Simulation summary

rhombohedral BaCO3 (No. 167) by r2SCAN → cell volume V (hexagonal axes, Z = 6) 511.5 Å³
cubic Ga3AlIr4 (No. 229) by PBEsol → cell volume V 218.3 Å³, number of formula units Z 2
LaTiBN (P4/nmm) by r2SCAN+rVV10 → cell volume V 121.9 Å³, number of atoms in the cell 8
monoclinic GeSSe (No. 7) by PBEsol → cell volume V (12 atoms) 302.1 Å³
hexagonal Al3CuNb2 (No. 194) by r2SCAN → cell volume V 180.7 Å³, number of formula units Z 2
BaMgOS (Cmcm) by PBEsol → cell volume V 317.4 Å³, number of atoms in the cell 16, volume per atom 19.84 Å³
rhombohedral RhNaS2 (No. 166) by r2SCAN → cell volume V (hexagonal axes, 12 atoms) 211.7 Å³
trigonal Mo3TiC4 (No. 156) by PET-OMat-S (machine-learned potential) → cell volume V 96.54 Å³, number of formula units Z 1
orthorhombic InTe2 (No. 63) by r2SCAN+rVV10 → cell volume V 369.5 Å³, number of atoms in the cell 12
orthorhombic Ga2InCa2 (No. 65) by r2SCAN → cell volume V (10 atoms) 243.7 Å³, volume per atom 24.37 Å³
cubic Ta4Cu3O12 (No. 204) by r2SCAN → cell volume V (38 atoms) 431.7 Å³
full-Heusler SnCo2Ti by MACE-MPA-0 (machine-learned potential) → cell volume V (Z = 4) 222.1 Å³, volume per atom 13.88 Å³
rhombohedral MgGeF6 (No. 148) by r2SCAN → cell volume V (hexagonal axes) 285.1 Å³, number of atoms in the cell 24, volume per atom 11.88 Å³
trigonal Sr3TeSe2 (No. 164) by r2SCAN+rVV10 → cell volume V (6 atoms) 195.0 Å³
rhombohedral BiNa2KBr6 (No. 146) by r2SCAN → cell volume V (hexagonal axes, Z = 3) 1017 Å³
rhombohedral Al4GaAs5 (No. 160) by r2SCAN+D3(BJ) → cell volume V (hexagonal axes) 676.4 Å³, number of atoms in the cell 30